Calculations on rhombohedral Zn2In2S5 (R3m) with PBEsol+D3(BJ) yield a cell volume (hexagonal axes, 27 atoms) of 564.6 Å³ and a volume per atom of 20.91 Å³.

Calculations on monoclinic PbZn8Sn3O16 (P2) with DFT-r2SCAN yield a cell volume of 328.2 Å³ and a number of atoms in the cell of 28.

With DFT-PBEsol, we obtain for HfNbCN (P4/mmm) a cell volume (4 atoms) of 44.80 Å³.

Calculations on trigonal PbMgTeO6 (P321) with DFT-r2SCAN yield a cell volume of 329.1 Å³ and a number of atoms in the cell of 27.

With DFT-PBEsol, we obtain for rhombohedral ScTi2W3C6 (R3m) a cell volume (hexagonal axes) of 369.0 Å³ and a number of formula units Z of 3.

Calculations on tetragonal MgIn2S4 (P-42m) with DFT-r2SCAN yield a cell volume of 177.2 Å³ and a number of atoms in the cell of 7.

Calculations on orthorhombic WPtSi (Pnma) with MACE-MPA-0 (machine-learned potential) (remark: doubtful: it relaxed to a cell whose proportions differ from the given one's by over 8%) yield a cell volume of 173.4 Å³ and a number of atoms in the cell of 12.

With r2SCAN+rVV10, we obtain for triclinic C18H10Cl2N2O (P-1) a cell volume (66 atoms) of 744.5 Å³.